InYSeS (space group No. 160) by r²SCAN+rVV10 → energy of formation -1.55 eV per atom
YFe2Ge2 (space group I4/mmm), on the lattice of YPt2Ge2 by vdW-DF-cx → net moment 0.69 μB per atom
Hf$_{3}$SiO$_{8}$ (space group No. 121), Cl at the O position (Cl$_{\mathrm{O}}$), 8i site at (0.2, 0.2, 0.42), under the growth conditions most favorable for the defect by r²SCAN with HSE06 band edges (remark: further charges may be stable) → formation energy with Fermi level in mid gap 1.02 eV
ZrRu2Si (space group Fm-3m), -3% uniaxial strain along [001], other dimensions held by WC (remark: doubtful: the gap is so narrow that the bands may be crossed or inverted) → theoretical band gap 0.04 eV
Na2AgSb (space group Cmcm) by phonons at Γ and the response to a field (r²SCAN) → static permittivity, as AMSET was given it 16.1, polar phonon's effective energy 19 meV
SrGeOS$_{2}$ (space group No. 19) by r2SCAN (remark: signs depend on the cell's orientation) → second-harmonic coefficient (d14) -0.78 pm/V
I4mm Pb2ZrTiO6(110) [perovskite (100)] on R-3m KYS2(10-14) by r²SCAN+rVV10 → work of separation 1.57 J/m², shortest distance across 2.40 Å, interface dipole -0.334 eV
WMoSiGe3 (space group Cm), -1% uniaxial strain along [100] by PBEsol → lowest optical phonon at the zone centre (negative if imaginary) 128.1 cm⁻¹
C26H34Br2N2 (space group P-1) by r²SCAN+rVV10 → energy above hull 160 meV/atom, cohesive energy 4.65 eV/atom, density 1.55 g/cm³
VBaTlF$_{6}$ (space group No. 156) by r²SCAN+U → hole mass (in the ab plane) 17 m_e
Sn$_{2}$Mg$_{2}$Ca (space group No. 129) by r2SCAN → permittivity at 633 nm (ε1) 14, permittivity at 633 nm (ε2) 19
Mg2PtAg (space group Pmmm) by r2SCAN → interband ε2 (0.5 eV) 62, interband ε2 (0.75 eV) 39, interband ε2 (1 eV) 26, interband ε2 (1.25 eV) 17, interband ε2 (1.5 eV) 13, interband ε2 (2 eV) 8.5
Ni2IrSn4 (space group R-3m) by r2SCAN → absorption of a small sphere in water (400 to 700 nm) 13 μm²/μm³, absorption of a small sphere in water (700 to 1350 nm) 6.5 μm²/μm³
Sr2Pt3AgGa4 (space group P-4m2) by r2SCAN → width of hyperbolic range 0.00 eV, mean interband ε2 from 800 to 2500 nm 44
InLiCs$_{2}$As$_{2}$ (space group No. 72) by r²SCAN+rVV10 shifted to the HSE06 gap → refractive index at long wavelengths 2.70, electronic permittivity 7.28, refractive index at 589 nm 3.22, birefringence at long wavelengths 0.183, birefringence at 589 nm 0.433, onset of direct absorption at 1 per μm 1.95 eV
V$_{3}$Bi$_{3}$O$_{11}$ (space group No. 148), gap: HSE06, wavelength: 248, period: 100, width: 30, height: 150 by Meep, on r²SCAN with the gap of HSE06 → wire-grid extinction ratio at 248 nm 26.5 dB, wire-grid transmittance at 248 nm 48 %
Zr$_{2}$CoLaN$_{4}$ (space group No. 63) by r2SCAN (remark: metallic, and in good metals electrons carry most of the heat) → bulk over shear modulus 1.73, longitudinal sound speed 7.10 km/s, transverse sound speed 4.05 km/s, mean sound speed 4.51 km/s, Debye temperature 573 K, minimum lattice thermal conductivity 1.5 W/(m K)
GaZn$_{2}$Fe$_{5}$ (space group No. 139) by r2SCAN → mean Bader basin volume (Fe) 12.1 Å³, mean Bader basin volume (Zn) 12.7 Å³, mean Bader basin volume (Ga) 13.2 Å³
IrCu2Zn5 (space group I4/mmm) by r2SCAN → electrons per atom (filled shells, Ir 5d) 8.6, band centre from the Fermi level (filled shells, Ir 5d) -2.77 eV, electrons per atom (filled shells, Cu 3d) 9.8, band centre from the Fermi level (filled shells, Cu 3d) -3.49 eV, electrons per atom (filled shells, Zn 3d) 10, band centre from the Fermi level (filled shells, Zn 3d) -7.80 eV
IrFeN$_{4}$ (space group No. 18) by r2SCAN → density 10.08 g/cm³, mean distance to the nearest neighbour 1.564 Å, lattice constant a 3.932 Å, lattice constant b 4.773 Å, lattice constant c 5.338 Å, mean distance from the Ir site to its 6 nearest neighbours 2.052 Å
ScMgRhZn (space group F-43m) by r2SCAN → energy of formation -0.53 eV per atom
Al$_{2}$NiCo (space group No. 225) by HSE06 → density of states within about 0.2 eV of the Fermi level 0.176 states/eV per atom, spin polarisation near the Fermi level 21.61 %, shear modulus (Hill average) 101.3 GPa, Young's modulus (Hill average) 248.4 GPa, elastic constant C11 249.1 GPa, elastic constant C12 102.8 GPa
MnFeSe2 (space group P-4m2), +3% uniaxial strain along [001] by r²SCAN+D3(BJ) → volume 18.9 Å³ per atom
Y2AuAl (space group P4/mmm) by r2SCAN → colour CIELAB (L*) 80, colour CIELAB (a*) 0.00, colour CIELAB (b*) 7, colour CIELAB (C*) 7